Computed values

[r2SCAN+rVV10] CsAg2OsBr8 (P-1): atomic volume = 30.2 Å^3/atom
[GFN1-xTB (tight binding)] Pd7In (I4/mmm), at 2.5 GPa: atomic volume = 15.6 Å^3/atom
[r2SCAN+rVV10] Ag2 Cd1 Se2 Si1 Te2 (C2): avg. on-site spring constant k of Ag = 53 N/m, avg. on-site spring constant k of Cd = 71 N/m, avg. on-site spring constant k of Si = 198 N/m, avg. on-site spring constant k of Te = 119 N/m, avg. on-site spring constant k of Se = 128 N/m
[r2SCAN+rVV10] Ag2 Ge1 Hg1 Te4 (I-4), at 300 K: median heat-carrier MFP = 5.5 nm, median group speed of heat-conducting phonon modes = 1.3 km/s, median lifetime of heat-carrying phonons = 3.4 ps
[r2SCAN+rVV10] melt-quenched amorphous Zn-In-Al-O (cation ratio Zn:In:Al = 54:31:15) (remark: a learned potential made the glass): amorphous limit of thermal conductivity (Cahill–Pohl) at 300 K = 0.95 W m⁻¹ K⁻¹, glass-limit thermal conductivity from Cahill's formula for T ≫ ΘD = 1.1 W m⁻¹ K⁻¹, longitudinal sound velocity vl = 5.25 km/s, shear sound velocity = 2.59 km/s
[r2SCAN] amorphous iron-hafnium-boron (65 at.% Fe, 19 at.% Hf and 16 at.% B) (remark: a learned potential made the glass): vibrational specific heat (harmonic, T = 100 K) = 0.178 kJ/(kg K), vibrational specific heat (harmonic, T = 150 K) = 0.237 kJ/(kg K), vibrational specific heat (harmonic, T = 200 K) = 0.271 kJ/(kg K), vibrational specific heat (harmonic, T = 250 K) = 0.292 kJ/(kg K), vibrational specific heat (harmonic, T = 300 K) = 0.306 kJ/(kg K), vibrational specific heat (harmonic, T = 400 K) = 0.322 kJ/(kg K)
[r2SCAN] F7 Re1 Tl2 (C2/c): NV (300 K) = 1e+21 per cm³, splitting between the top valence band and the next same-spin band = 0.00 eV, energy distance to the opposite-spin VBM = 1.98 eV
[r2SCAN+rVV10] amorphous Si58H42 at 1.839 g/cm³ (remark: a learned potential made the glass; this method failed its lab check; its conductivities tend to be low): κAF at 300 K = 0.466 W m⁻¹ K⁻¹, α(300 K) = 0.276 mm²/s
[r2SCAN+U] Cr1 F6 Fe1 (R-3): bulk modulus = 36 GPa
[r2SCAN] Cd1 K2 O4 Sn1 (C2) (remark: without LO-TO splitting): highest-frequency Γ mode without LO–TO splitting = 664 cm-1
[r2SCAN] Cu1 Hf1 Pt1 Rh1 (Pmmm): real dielectric function ε1(633 nm) = 23, imaginary part of the dielectric constant at a wavelength of 633 nm = 35
[r2SCAN+rVV10] C6H12O4 (P2/c): density-of-states mass of conduction electrons = 25 mₑ, 300 K effective density of conduction-band states NC = 3.2e+21 per cm³, CB1–CB2 separation = 0.00 eV, effective mass (holes) = 18 mₑ, DOS effective mass m*_DOS (holes) = 16 mₑ, NV (300 K) = 1.7e+21 per cm³